DFT results

GGA-PBEsol predicts that Cu2F6Li in #150 (remark: doubtful) has a volume of the unit cell of 94.01 Å³, a number of formula units Z of 1 and a volume per atom of 10.45 Å³.
PET-MAD-S 1.6 (machine-learned potential) gives B3 AlP a cell volume (8 atoms) of 164.2 Å³.
GGA-PBEsol gives ζ′-Au5Sn a conventional cell volume (hexagonal axes, 18 atoms) of 321.8 Å³.
MS0 gives Al4CuIr in #12 a unit cell volume (12 atoms) of 168.5 Å³.
PET-OMat-S (machine-learned potential) gives Au4P4PbSi in #38 a volume of the conventional unit cell (Z = 2) of 415.1 Å³ and a volume per atom of 20.76 Å³.
GGA-PBEsol gives Br6Tl2W in #225 a volume of the conventional unit cell (Z = 4) of 1040 Å³.
rev-vdW-DF2 gives ScTe2 in #164 a unit cell volume (Z = 1) of 88.53 Å³.
r²SCAN gives In7Se14V4 in #143 a unit cell volume of 711.2 Å³ and a number of atoms in the cell of 25.
GGA-PBEsol gives ordered Ba0.5Sr0.5Ca2P2 in #12 (remark: doubtful: it relaxed to a cell whose proportions differ from the given one's by over 8%) a cell volume V (20 atoms) of 577.0 Å³.
mBEEF gives CuTeBiSe in R3m a volume of the unit cell (hexagonal axes, 12 atoms) of 373.2 Å³.
r²SCAN+SOC predicts that Au5Sn2 in P4/mmm has a volume of the unit cell (Z = 1) of 141.4 Å³.
rev-vdW-DF2 gives C3Ge2Sn5 in #156 a conventional cell volume of 217.6 Å³, a number of formula units Z of 1 and a volume per atom of 21.76 Å³.